DFT results

compound, symmetry, theory, remark, result
RuCuO4, Cmmm, DFT (r2SCAN), -, total magnetic moment per formula unit 0.00 μB
Gd11CuSiS15, P1, DFT (r2SCAN), the magnetic order is undecided, net moment 7.0 μB/formula unit
Ir2Mn3Se8, C2/m, DFT (r2SCAN), not the ground state, total spin moment per formula unit 11.04 μB
VCs2Se3, C2/m, DFT (r2SCAN), -, total magnetic moment 0.00 μB/formula unit
Na2SnCl4, Fmm2, r2SCAN+rVV10, -, total magnetic moment 0.00 μB/formula unit
Mn3ZnF8, C222, r2SCAN+U, -, total spin moment 5.00 μB per formula unit
Fe8Ni, I4/mmm, DFT (PBEsol), -, magnetic moment 19.52 μB per formula unit
RbCo2RhCl8, R-3, r2SCAN+U+rVV10, -, magnetic moment 6.0 μB/formula unit